[r²SCAN] AgCa3Si3 in C2/m: second-order elastic constant C46 = 6.1 GPa
[r²SCAN] body-centered cubic lanthanum metal (remark: elastically unstable): second-order elastic constant C11 = 21.0 GPa, second-order elastic constant C12 = 28.8 GPa, second-order elastic constant C44 = 13.7 GPa; vs experiment: C44 = 10 GPa (bcc, bcc phase, stabilised by temperature)
[r²SCAN] B6Cr2V in P6/mmm: second-order elastic constant C11 = 657 GPa, second-order elastic constant C12 = 105 GPa, second-order elastic constant C13 = 80.8 GPa, second-order elastic constant C33 = 444 GPa, second-order elastic constant C44 = 179 GPa
[r²SCAN] LaCuMnSe3 in P21/m: second-order elastic constant C46 = -2.8 GPa
[r²SCAN] CrFeNi2 in P4/mmm: second-order elastic constant C11 = 233 GPa, second-order elastic constant C12 = 138 GPa, second-order elastic constant C13 = 141 GPa, second-order elastic constant C33 = 281 GPa, second-order elastic constant C44 = 144 GPa, second-order elastic constant C66 = 125 GPa
[r²SCAN] B5H2LiO9 in P21/c: second-order elastic constant C44 = 11.9 GPa, second-order elastic constant C55 = 38.8 GPa, second-order elastic constant C66 = 30.0 GPa, second-order elastic constant C15 = -17.6 GPa, second-order elastic constant C25 = 6.7 GPa, second-order elastic constant C35 = -44.2 GPa
[r²SCAN] Au2Zn4Zr3 in C2/m: second-order elastic constant C44 = 51.2 GPa, second-order elastic constant C55 = 53.6 GPa, second-order elastic constant C66 = 65.2 GPa, second-order elastic constant C15 = -26.7 GPa, second-order elastic constant C25 = 1.3 GPa, second-order elastic constant C35 = -19.2 GPa
[r²SCAN] AgO2Y2 in I4/mmm: second-order elastic constant C11 = 154 GPa, second-order elastic constant C12 = 72.5 GPa, second-order elastic constant C13 = 44.4 GPa, second-order elastic constant C33 = 128 GPa, second-order elastic constant C44 = 18.9 GPa, second-order elastic constant C66 = 82.6 GPa
[r²SCAN] BaRhO2 in Cmcm: second-order elastic constant C44 = 23.0 GPa, second-order elastic constant C55 = 0.2 GPa, second-order elastic constant C66 = 37.0 GPa
[r²SCAN] Ga3La3Zn8 in C2/m: second-order elastic constant C11 = 135 GPa, second-order elastic constant C12 = 39.3 GPa, second-order elastic constant C13 = 32.7 GPa, second-order elastic constant C22 = 144 GPa, second-order elastic constant C23 = 49.0 GPa, second-order elastic constant C33 = 130 GPa
[r²SCAN] SiW2 in Fddd: second-order elastic constant C11 = 541 GPa, second-order elastic constant C12 = 183 GPa, second-order elastic constant C13 = 183 GPa, second-order elastic constant C22 = 509 GPa, second-order elastic constant C23 = 178 GPa, second-order elastic constant C33 = 563 GPa
[r²SCAN] AlGa4In2 in Cmmm: second-order elastic constant C44 = -0.3 GPa, second-order elastic constant C55 = 0.3 GPa, second-order elastic constant C66 = 9.0 GPa
[r²SCAN] As2CoRhTi2 in Pm: second-order elastic constant C46 = 12.0 GPa
[r²SCAN] AuV in C2/m: second-order elastic constant C11 = 169 GPa, second-order elastic constant C12 = 113 GPa, second-order elastic constant C13 = 126 GPa, second-order elastic constant C22 = 160 GPa, second-order elastic constant C23 = 112 GPa, second-order elastic constant C33 = 182 GPa
[r2SCAN+rVV10] PtVS4 in P1: second-order elastic constant C45 = -1.9 GPa, second-order elastic constant C46 = 1.2 GPa, second-order elastic constant C56 = 0.5 GPa
[r²SCAN] Al12Bi2O27Sr6 in R3: second-order elastic constant C15 = 0.4 GPa
[r2SCAN+U] In2MnO8Te in Cmmm: second-order elastic constant C44 = 57.2 GPa, second-order elastic constant C55 = 126 GPa, second-order elastic constant C66 = 28.0 GPa
[r²SCAN] ZrCoH3 in Cmcm: second-order elastic constant C44 = 70.9 GPa, second-order elastic constant C55 = 89.6 GPa, second-order elastic constant C66 = 85.7 GPa
[r2SCAN+U] CrNO5Ta2 in P21: second-order elastic constant C11 = 297 GPa, second-order elastic constant C12 = 198 GPa, second-order elastic constant C13 = 153 GPa, second-order elastic constant C22 = 297 GPa, second-order elastic constant C23 = 154 GPa, second-order elastic constant C33 = 456 GPa
[r²SCAN] F14K4Sb2Sn in P-1: second-order elastic constant C45 = -1.5 GPa, second-order elastic constant C46 = 3.2 GPa, second-order elastic constant C56 = 0.4 GPa
[r2SCAN+rVV10] Bi4MgTe7 in P-3m1: second-order elastic constant C11 = 70.7 GPa, second-order elastic constant C12 = 21.6 GPa, second-order elastic constant C13 = 19.1 GPa, second-order elastic constant C33 = 35.1 GPa, second-order elastic constant C44 = 19.1 GPa, second-order elastic constant C14 = 8.0 GPa
[r2SCAN+U] orthorhombic neodymium cobalt oxide in Pnma: second-order elastic constant C44 = 105 GPa, second-order elastic constant C55 = 127 GPa, second-order elastic constant C66 = 104 GPa
[r²SCAN] CNi2RuSc in P4/mmm: second-order elastic constant C11 = 312 GPa, second-order elastic constant C12 = 172 GPa, second-order elastic constant C13 = 131 GPa, second-order elastic constant C33 = 470 GPa, second-order elastic constant C44 = 73.8 GPa, second-order elastic constant C66 = 40.2 GPa
[r²SCAN] BaInPd2 in P63/mmc: second-order elastic constant C11 = 106 GPa, second-order elastic constant C12 = 55.3 GPa, second-order elastic constant C13 = 25.3 GPa, second-order elastic constant C33 = 67.9 GPa, second-order elastic constant C44 = 12.4 GPa